Computed values

HSEsol+SOC run on Li2BaSrSb2 (space group P-3m1, #164) finished: unit-cell volume = 173.4 Å³, number of atoms in the cell = 6
DFT-LDA run on PbSn2ZnS4 (space group Pmm2) finished: conventional cell volume = 178.1 Å³, number of atoms in the cell = 8
r²SCAN+rVV10 run on Cs2Tl2NiSn2Te9 (space group Fmmm) finished: unit-cell volume (Z = 4) = 2254 Å³
GGA-PBEsol run on TaMo3 (space group Fm-3m, #225) finished: volume of the conventional unit cell = 253.2 Å³, number of atoms in the cell = 16
PBE+U run on Ca3GdNiO6 (space group R-3c, #167) finished: volume of the unit cell (hexagonal axes, Z = 6) = 849.4 Å³
r2SCAN meta-GGA run on CaYRh2Zn (space group Imm2, #44) finished: volume of the unit cell = 198.1 Å³, number of formula units Z = 2
r2SCAN meta-GGA run on NdPt3B (space group P4mm) finished: volume of the conventional unit cell = 82.00 Å³, number of atoms in the cell = 5
r2SCAN meta-GGA run on CaSn(BO3)2 (space group R-3, #148) finished: cell volume V (hexagonal axes, 30 atoms) = 330.6 Å³
r2SCAN meta-GGA run on ordered Hg0.25Zn0.75Te (space group Pmn2_1, #31) finished: volume of the unit cell (16 atoms) = 481.4 Å³
PBE+U run on Eu2Rh9B6 (space group P6/mmm, #191) finished: volume of the conventional unit cell = 238.0 Å³, number of formula units Z = 1
GGA-PBEsol run on Al4Ga2Sb5As (space group R3, #146) finished: volume of the unit cell (hexagonal axes, Z = 3) = 999.8 Å³
GGA-PBEsol run on Pb3ZnS3Te (space group Pm, #6) finished: volume of the unit cell (8 atoms) = 249.0 Å³
r2SCAN meta-GGA run on Pd5AlP (space group P4/mmm, #123) finished: unit cell volume (Z = 1) = 102.6 Å³, volume per atom = 14.66 Å³
GGA-PBEsol run on CdCu6In (space group P-6m2, #187) finished: unit cell volume (8 atoms) = 108.0 Å³, volume per atom = 13.50 Å³
r2SCAN meta-GGA run on Al3HS4 (space group C2) finished: conventional cell volume = 336.0 Å³, number of formula units Z = 2, volume per atom = 21.00 Å³
r2SCAN meta-GGA run on Hf3Pt (space group P63/mmc) finished: conventional cell volume = 156.5 Å³, number of formula units Z = 2
HSE06 hybrid DFT run on PbZnO2 (space group Cmcm) finished: cell volume V = 268.2 Å³, number of atoms in the cell = 16
r2SCAN meta-GGA run on CdAl2S4 (space group P-42m) finished: unit-cell volume (7 atoms) = 158.0 Å³, volume per atom = 22.57 Å³
GGA-PBE run on SiSn (space group P-3m1, #164) finished: unit cell volume = 334.3 Å³, number of formula units Z = 6
r²SCAN+rVV10 run on LaLuBiO2 (space group C2/m) finished: volume of the unit cell (Z = 8) = 838.8 Å³
r2SCAN meta-GGA run on V5MnFe6 (space group Cmmm, #65) finished: cell volume = 301.0 Å³, number of atoms in the cell = 24
r2SCAN meta-GGA run on Mg2Cu2In (space group P4/mbm, #127) finished: unit cell volume = 171.7 Å³, number of atoms in the cell = 10
r2SCAN meta-GGA run on MgSc2Ir (space group Fm-3m, #225) finished: cell volume V = 296.4 Å³, number of formula units Z = 4
GGA-PBEsol run on LuNi5 (space group P6/mmm, #191) finished: volume of the conventional unit cell = 76.51 Å³, number of formula units Z = 1
rVV10 run on SnWS3Se (space group P3m1, #156) finished: unit cell volume (6 atoms) = 131.2 Å³
GGA-PBE run on bcc In finished: unit-cell volume = 55.36 Å³, number of atoms in the cell = 2
rev-vdW-DF2 run on W2S3Te (space group P3m1) finished: unit cell volume = 235.2 Å³, number of formula units Z = 2, volume per atom = 19.60 Å³
GGA-PBEsol run on hcp Sc (space group P63/mmc) finished: conventional cell volume = 47.28 Å³, number of atoms in the cell = 2
vdW-DF-C09 run on Pb4SnS5 (space group R-3m, #166) finished: unit-cell volume (hexagonal axes) = 777.6 Å³, number of atoms in the cell = 30, volume per atom = 25.92 Å³
r2SCAN meta-GGA run on PdSnGe (space group C2/m, #12) finished: volume of the unit cell (Z = 16) = 1008 Å³, volume per atom = 21.01 Å³
GGA-PBE run on SrNi2Ge2 (space group I4/mmm, #139) finished: unit cell volume (10 atoms) = 182.5 Å³
HSE06 hybrid DFT run on BaMg3GeN4 (space group P-1, #2) finished: volume of the conventional unit cell (Z = 4) = 486.7 Å³